r2SCAN+rVV10 predicts that SrMg2Bi2(0001) on top of As2Te3(100) has a work of separation of 0.35 J/m² and a shortest distance across of 2.86 Å.
r2SCAN+rVV10 gives Pnma PtSi(100) on C2/c Nb2O5(100) (remark: this method failed a lab check: work of separation) a work of separation of 1.23 J/m².
r2SCAN+rVV10 predicts that the Mg(0001)/NbB(111) interface has a work of separation of 2.45 J/m², a work of adhesion (at most twice the metal's surface energy) of 1.33 J/m², a contact angle of 0 degrees and a spacing of 1.97 Å.
r2SCAN+rVV10 predicts that In(101) on top of Mg4Nb2O9(0001) (remark: this method failed a lab check: work of separation) has a work of separation of 0.61 J/m².
r2SCAN+rVV10 predicts that CaBr2(100) on top of ZnAl2S4(100) has a work of separation of 0.80 J/m², a shortest distance across of 2.41 Å and an interface dipole of -0.20 eV.
r2SCAN+rVV10 predicts that the Rh(111)/WO3(001) interface (remark: this method failed a lab check: a work of adhesion's change between two substrates) has a work of separation of 0.83 J/m², a work of adhesion (at most twice the metal's surface energy) of 0.83 J/m² and a contact angle of 133 degrees.
r2SCAN+rVV10 gives P42/mnm SnO2(100) on P63mc BeO(11-20) a work of separation of 0.849 J/m², a shortest distance across of 1.69 Å and an interface dipole of 0.364 eV.
r2SCAN+rVV10 gives NiAl(110) on LaAlO3(10−14) (rhombohedral perovskite structure) (remark: this method failed a lab check: a work of adhesion's change between two substrates) a work of separation of 1.11 J/m², a work of adhesion (at most twice the metal's surface energy) of 1.11 J/m² and a contact angle of 116 degrees.
r2SCAN+rVV10 gives PdSb2(100) on top of VP(10-10) a work of separation of 1.21 J/m², a shortest distance across of 2.54 Å and a contact potential of -0.04 eV.
r2SCAN+rVV10 gives tetragonal PbTiO3(100) on top of tetragonal ZrO2(001) a work of separation of 1.60 J/m², a shortest distance across of 1.92 Å and an interface dipole of -0.763 eV.
r2SCAN+rVV10 predicts that P213 CoSi(100) on Fm-3m MgO(100) (remark: this method failed a lab check: work of separation) has a work of separation of 0.777 J/m².
r2SCAN+rVV10 gives TaS2(0001) on top of cubic TaN(100) a work of separation of 1.79 J/m², a shortest distance across of 2.56 Å and a contact potential of 3.02 eV.